First-principles data

With HSE06, we obtain for a neutral zinc self-interstitial in triclinic ordered Hg₀.₅Zn₀.₅Te [P1, No. 1] (vs. pure elements, 24 atoms/cell) (remark: doubtful: it includes the strain energy of another functional's geometry) an E_f of 0.8 eV. Calculations on neutral antisite phosphorus on the gallium sublattice (site 2 of 5) in monoclinic ordered In₀.₃₇₅Ga₀.₆₂₅P₀.₈₇₅As₀.₁₂₅ [Cm, No. 8] (vs. pure elements, 32 atoms/cell) with GGA-PBEsol (remark: doubtful: it relaxed to a cell whose proportions differ from the given one's by over 8%) yield an E_f of 2.0 eV. With r2SCAN+SOC, we obtain for a neutral zirconium self-interstitial in hexagonal ordered Hf₀.₅Zr₀.₅Pd₂In [P6̄m2, No. 187] (vs. pure elements, 32 atoms/cell) (remark: doubtful: it includes the strain energy of another functional's geometry) an E_f of 0.9 eV. With r2SCAN+rVV10, we obtain for a neutral sulfur-site vacancy in orthorhombic ZrSnS₃ [Pnma, No. 62] (4c site (0.27, 0.25, 0.22), under S-rich conditions) an E_f of 2.9 eV. Calculations on a neutral Te vacancy (next to 5 Ag and 1 Sb) in Ag3SbTe4 [C2/m] (24-atom cell, from the pure elements) with HSE06 (remark: doubtful: it includes the strain energy of another functional's geometry) yield an E_f of 0.5 eV. Calculations on a neutral germanium self-interstitial in tetragonal YMn₂Ge₂ [I4/mmm, No. 139] (vs. pure elements, 25 atoms/cell) with r²SCAN yield an E_f of 3.1 eV. With SOGGA, we obtain for neutral antisite antimony on the indium sublattice (site 1 of 4) in monoclinic ordered InAs₀.₂₅Sb₀.₇₅ [Pm, No. 6] (vs. pure elements, 32 atoms/cell) (remark: doubtful: it includes the strain energy of another functional's geometry) an E_f of 1.2 eV. With GGA-PBEsol, we obtain for a neutral tin self-interstitial in monoclinic SnGe₂Si₉ [Cm, No. 8] (vs. pure elements, 36 atoms/cell) an E_f of 3.3 eV.